First-principles data

ZrTiC(001) [No. 12], 10.8 Å film | PBEsol+DMFT | Sommerfeld coefficient γ 6.954 mJ/(mol K²)
MgCdZn4O6, (100) film, about 13 Å thick ({001} on the underlying tetragonal axes), with Cu for the outermost Zn | PBEsol+DMFT | Sommerfeld coefficient γ 31.33 mJ/(mol K²)
LaRhGa(100) [No. 129], 8.6 Å film | PBEsol+DMFT | Sommerfeld coefficient γ 4.371 mJ/(mol K²)
Sr2VO4 [I4/mmm], on the lattice of Sr2SiO4 | PBEsol+DMFT | Sommerfeld coefficient γ 27.433 mJ/(mol K²)